Crystal, Space group, Functional, Remark, M_tot per f.u. [μ_B]
trigonal calcium praseodymium sulfide CaPr2S3, P-3m1, r²SCAN, another spin order may be lower, 5.28
monoclinic CoPd3Ni2 intermetallic, C2/m, LDA, another spin order may be lower, 4.31
CaCu3O4, P4/mmm, r2SCAN+U, -, 0.00
cubic Zr4Ir4Sn3 intermetallic, P-43m, r²SCAN, -, 0.00
tetragonal holmium oxytelluride (Ho2O2Te), I4/mmm, r2SCAN+rVV10, 4f moments left out, 0.00
cubic Ba2NiO6Sb, Fm-3m, r2SCAN+U, -, 1.0
orthorhombic NaMnBi intermetallic, Cmcm, r2SCAN+rVV10, -, 0.00
rhombohedral Y2Au3Cd3 intermetallic, R3m, r²SCAN, -, 0.00